We ran r²SCAN on antiperovskite CInTi3 in Pm-3m and found that its vibrational Helmholtz free energy at 50 K is 52 meV per atom, its vibrational Helmholtz free energy at 100 K is 50 meV per atom, its vibrational Helmholtz free energy at 200 K is 38 meV per atom, its vibrational Helmholtz free energy at 298 K is 17 meV per atom, its vibrational Helmholtz free energy at 600 K is -86 meV per atom and its vibrational Helmholtz free energy at 1000 K is -280 meV per atom.

We ran r2SCAN+rVV10 on TlV3O6(SeO3)2 in P63 and found that its vibrational Helmholtz free energy at 50 K is 72 meV per atom, its vibrational Helmholtz free energy at 100 K is 70 meV per atom, its vibrational Helmholtz free energy at 200 K is 59 meV per atom, its vibrational Helmholtz free energy at 298 K is 41 meV per atom, its vibrational Helmholtz free energy at 600 K is -48 meV per atom and its vibrational Helmholtz free energy at 1000 K is -221 meV per atom.

We ran r²SCAN on AgInMg2S4 in I-42m and found that its vibrational Helmholtz free energy at 50 K is 38 meV per atom, its vibrational Helmholtz free energy at 100 K is 34 meV per atom, its vibrational Helmholtz free energy at 200 K is 16 meV per atom, its vibrational Helmholtz free energy at 298 K is -11 meV per atom, its vibrational Helmholtz free energy at 600 K is -138 meV per atom and its vibrational Helmholtz free energy at 1000 K is -364 meV per atom.

We ran r2SCAN+rVV10 on HgIBr in Cmc21 and found that its vibrational Helmholtz free energy at 50 K is 10 meV per atom, its vibrational Helmholtz free energy at 100 K is -3 meV per atom, its vibrational Helmholtz free energy at 200 K is -44 meV per atom, its vibrational Helmholtz free energy at 298 K is -97 meV per atom, its vibrational Helmholtz free energy at 600 K is -305 meV per atom and its vibrational Helmholtz free energy at 1000 K is -641 meV per atom.

We ran r²SCAN on LaNOSr in Pmma and found that its vibrational Helmholtz free energy at 50 K is 42 meV per atom, its vibrational Helmholtz free energy at 100 K is 40 meV per atom, its vibrational Helmholtz free energy at 200 K is 25 meV per atom, its vibrational Helmholtz free energy at 298 K is 0.0 meV per atom, its vibrational Helmholtz free energy at 600 K is -116 meV per atom and its vibrational Helmholtz free energy at 1000 K is -328 meV per atom.

We ran r2SCAN+rVV10 on C4H7ClN2Na2O4S in Imma and found that its vibrational Helmholtz free energy at 50 K is 172 meV per atom, its vibrational Helmholtz free energy at 100 K is 170 meV per atom, its vibrational Helmholtz free energy at 200 K is 162 meV per atom, its vibrational Helmholtz free energy at 298 K is 149 meV per atom, its vibrational Helmholtz free energy at 600 K is 85 meV per atom and its vibrational Helmholtz free energy at 1000 K is -43 meV per atom.

When Ag2BGaO4 in I-4 is calculated with r²SCAN, the vibrational Helmholtz free energy at 50 K is 72 meV per atom, the vibrational Helmholtz free energy at 100 K is 69 meV per atom, the vibrational Helmholtz free energy at 200 K is 56 meV per atom, the vibrational Helmholtz free energy at 298 K is 35 meV per atom, the vibrational Helmholtz free energy at 600 K is -62 meV per atom and the vibrational Helmholtz free energy at 1000 K is -244 meV per atom.

We ran r²SCAN on Cu3SeTe3V in R3m and found that its vibrational Helmholtz free energy at 50 K is 27 meV per atom, its vibrational Helmholtz free energy at 100 K is 22 meV per atom, its vibrational Helmholtz free energy at 200 K is 0.0 meV per atom, its vibrational Helmholtz free energy at 298 K is -33 meV per atom, its vibrational Helmholtz free energy at 600 K is -179 meV per atom and its vibrational Helmholtz free energy at 1000 K is -432 meV per atom.

We ran r²SCAN on Mg2O7V2 in C2/c and found that its vibrational Helmholtz free energy at 50 K is 77 meV per atom, its vibrational Helmholtz free energy at 100 K is 76 meV per atom, its vibrational Helmholtz free energy at 200 K is 68 meV per atom, its vibrational Helmholtz free energy at 298 K is 52 meV per atom, its vibrational Helmholtz free energy at 600 K is -28 meV per atom and its vibrational Helmholtz free energy at 1000 K is -188 meV per atom.

When BiLaO2Te in I4mm is calculated with r²SCAN, the vibrational Helmholtz free energy at 50 K is 36 meV per atom, the vibrational Helmholtz free energy at 100 K is 31 meV per atom, the vibrational Helmholtz free energy at 200 K is 10 meV per atom, the vibrational Helmholtz free energy at 298 K is -20 meV per atom, the vibrational Helmholtz free energy at 600 K is -155 meV per atom and the vibrational Helmholtz free energy at 1000 K is -393 meV per atom.

We ran r²SCAN on Zr(SO4)2 in Pnma and found that its vibrational Helmholtz free energy at 50 K is 98 meV per atom, its vibrational Helmholtz free energy at 100 K is 96 meV per atom, its vibrational Helmholtz free energy at 200 K is 88 meV per atom, its vibrational Helmholtz free energy at 298 K is 75 meV per atom, its vibrational Helmholtz free energy at 600 K is 3 meV per atom and its vibrational Helmholtz free energy at 1000 K is -143 meV per atom.

We ran r²SCAN on LiSiBO4 in I-4 and found that its vibrational Helmholtz free energy at 50 K is 109 meV per atom, its vibrational Helmholtz free energy at 100 K is 108 meV per atom, its vibrational Helmholtz free energy at 200 K is 105 meV per atom, its vibrational Helmholtz free energy at 298 K is 96 meV per atom, its vibrational Helmholtz free energy at 600 K is 43 meV per atom and its vibrational Helmholtz free energy at 1000 K is -78 meV per atom.

When CrSnAsO6 in P42nm is calculated with r2SCAN+U, the vibrational Helmholtz free energy at 50 K is 80 meV per atom, the vibrational Helmholtz free energy at 100 K is 79 meV per atom, the vibrational Helmholtz free energy at 200 K is 73 meV per atom, the vibrational Helmholtz free energy at 298 K is 61 meV per atom, the vibrational Helmholtz free energy at 600 K is -8 meV per atom and the vibrational Helmholtz free energy at 1000 K is -155 meV per atom.

We ran r²SCAN on N2WZn in P6_3mc and found that its vibrational Helmholtz free energy at 50 K is 73 meV per atom, its vibrational Helmholtz free energy at 100 K is 72 meV per atom, its vibrational Helmholtz free energy at 200 K is 63 meV per atom, its vibrational Helmholtz free energy at 298 K is 48 meV per atom, its vibrational Helmholtz free energy at 600 K is -34 meV per atom and its vibrational Helmholtz free energy at 1000 K is -197 meV per atom.

When Cu3LaS3 in P-31m is calculated with r²SCAN, the vibrational Helmholtz free energy at 50 K is 30 meV per atom, the vibrational Helmholtz free energy at 100 K is 26 meV per atom, the vibrational Helmholtz free energy at 200 K is 6 meV per atom, the vibrational Helmholtz free energy at 298 K is -26 meV per atom, the vibrational Helmholtz free energy at 600 K is -164 meV per atom and the vibrational Helmholtz free energy at 1000 K is -407 meV per atom.

We ran r2SCAN+rVV10 on As3GeInZn in Cm and found that its vibrational Helmholtz free energy at 50 K is 30 meV per atom, its vibrational Helmholtz free energy at 100 K is 25 meV per atom, its vibrational Helmholtz free energy at 200 K is 5 meV per atom, its vibrational Helmholtz free energy at 298 K is -27 meV per atom, its vibrational Helmholtz free energy at 600 K is -166 meV per atom and its vibrational Helmholtz free energy at 1000 K is -411 meV per atom.

When ε-Bi2O3 in Pccn is calculated with r²SCAN, the vibrational Helmholtz free energy at 50 K is 50 meV per atom, the vibrational Helmholtz free energy at 100 K is 46 meV per atom, the vibrational Helmholtz free energy at 200 K is 29 meV per atom, the vibrational Helmholtz free energy at 298 K is 3 meV per atom, the vibrational Helmholtz free energy at 600 K is -114 meV per atom and the vibrational Helmholtz free energy at 1000 K is -327 meV per atom.

When CaSn2Te3 in Immm is calculated with r2SCAN+rVV10, the vibrational Helmholtz free energy at 50 K is 15 meV per atom, the vibrational Helmholtz free energy at 100 K is 7 meV per atom, the vibrational Helmholtz free energy at 200 K is -25 meV per atom, the vibrational Helmholtz free energy at 298 K is -69 meV per atom, the vibrational Helmholtz free energy at 600 K is -249 meV per atom and the vibrational Helmholtz free energy at 1000 K is -548 meV per atom.

When V2MoSiO6 in P1 is calculated with r2SCAN+U, the vibrational Helmholtz free energy at 50 K is 79 meV per atom, the vibrational Helmholtz free energy at 100 K is 78 meV per atom, the vibrational Helmholtz free energy at 200 K is 73 meV per atom, the vibrational Helmholtz free energy at 298 K is 62 meV per atom, the vibrational Helmholtz free energy at 600 K is -7 meV per atom and the vibrational Helmholtz free energy at 1000 K is -151 meV per atom.

When AlMoO7V in Pnma is calculated with r²SCAN, the vibrational Helmholtz free energy at 50 K is 81 meV per atom, the vibrational Helmholtz free energy at 100 K is 80 meV per atom, the vibrational Helmholtz free energy at 200 K is 72 meV per atom, the vibrational Helmholtz free energy at 298 K is 57 meV per atom, the vibrational Helmholtz free energy at 600 K is -21 meV per atom and the vibrational Helmholtz free energy at 1000 K is -178 meV per atom.

When BiCa2H in P4/nmm is calculated with r²SCAN, the vibrational Helmholtz free energy at 50 K is 55 meV per atom, the vibrational Helmholtz free energy at 100 K is 50 meV per atom, the vibrational Helmholtz free energy at 200 K is 32 meV per atom, the vibrational Helmholtz free energy at 298 K is 4 meV per atom, the vibrational Helmholtz free energy at 600 K is -118 meV per atom and the vibrational Helmholtz free energy at 1000 K is -336 meV per atom.

We ran r2SCAN+rVV10 on In2Te2S in Imm2 and found that its vibrational Helmholtz free energy at 50 K is 22 meV per atom, its vibrational Helmholtz free energy at 100 K is 15 meV per atom, its vibrational Helmholtz free energy at 200 K is -14 meV per atom, its vibrational Helmholtz free energy at 298 K is -53 meV per atom, its vibrational Helmholtz free energy at 600 K is -218 meV per atom and its vibrational Helmholtz free energy at 1000 K is -497 meV per atom.

When Bi2O4Pd in P4/ncc is calculated with r²SCAN, the vibrational Helmholtz free energy at 50 K is 52 meV per atom, the vibrational Helmholtz free energy at 100 K is 49 meV per atom, the vibrational Helmholtz free energy at 200 K is 35 meV per atom, the vibrational Helmholtz free energy at 298 K is 12 meV per atom, the vibrational Helmholtz free energy at 600 K is -97 meV per atom and the vibrational Helmholtz free energy at 1000 K is -299 meV per atom.

When F5N2Nb in Imm2 is calculated with r2SCAN+rVV10, the vibrational Helmholtz free energy at 50 K is 64 meV per atom, the vibrational Helmholtz free energy at 100 K is 59 meV per atom, the vibrational Helmholtz free energy at 200 K is 41 meV per atom, the vibrational Helmholtz free energy at 298 K is 14 meV per atom, the vibrational Helmholtz free energy at 600 K is -108 meV per atom and the vibrational Helmholtz free energy at 1000 K is -323 meV per atom.